DFT results

Crystal & Symmetry & System & Theory & Remark & Result \\
\hline
Sr₂ErCu₂GaO₇ & Ima2, no. 46 & - & r²SCAN+U & 4f levels left out & calculated minimum direct band gap 1.95 eV \\
KCoBr₂F & P2₁/m, no. 11 & - & HSE06 & - & calculated band-gap energy 4.05 eV \\
CdAl4P4Se & R3m & - & r2SCAN & - & shear modulus μ 41.3 GPa; E 106 GPa; Poisson's ratio ν 0.28; calculated density 3.22 g/cm3; bulk modulus 81.5 GPa; universal anisotropy index (5G_V/GR + KV/KR − 6) 0.64 \\
Y₃Ga₃Zn₂N₂ & R3̄m, no. 166 & - & PBEsol & - & ΔEf -0.44 eV/atom \\
La₆MgIn₅ & Cmmm, no. 65 & - & r2SCAN & - & calculated band-gap energy 0.00 eV \\
Zr₈Sn₂C₃N₃ & P3̄m1, no. 164 & - & r2SCAN & - & intensity reflection coefficient at 450 nm 50 %; intensity reflection coefficient at 550 nm 57 %; intensity reflection coefficient at 633 nm 58 %; intensity reflection coefficient at 650 nm 58 % \\
AgS2 & Fmmm & sheet, 1 layer & rVV10 & - & cleaving energy 0.39 J/m² \\
V₄O₉ & C2/c, no. 15 & - & r²SCAN+U with the gap of HSE06, with independent particles & - & film k at 248 nm 1.70; optical constant n of the film at a wavelength of 248 nm 2.96 \\
HfPt₂Te₆ & R3̄, no. 148 & - & rev-vdW-DF2 & - & lowest ω_opt(Γ) (< 0 if imaginary) -54.21 cm⁻¹ \\
ZrB & Cmcm, no. 63 & (010)-oriented surface & r2SCAN & on (010), N next to Zr, H to B and Zr & dissociative chemisorption energy of NH₃ with fragments on neighbouring sites at the r²SCAN level -2.04 eV \\
Mg₂Rh₃Sb & P3̄m1, no. 164 & - & r2SCAN & - & volume-normalised absorption cross-section of a small spherical particle in water over 400–700 nm 17 μm²/μm³; volume-normalised absorption cross-section of a small spherical particle in water over 700–1350 nm 6.5 μm²/μm³ \\
NiIrTeO6 & P-31c & - & r²SCAN+U & - & partial DOS of Ni 3d states at EF per eV and Ni atom 0.048; partial DOS of Ir 5d states at EF per eV and Ir atom 1.56; partial DOS of Te 5s states at EF per eV and Te atom 0.014; partial DOS of Te 5p states at EF per eV and Te atom 0.028; partial DOS of O 2p states at EF per eV and O atom 0.18 \\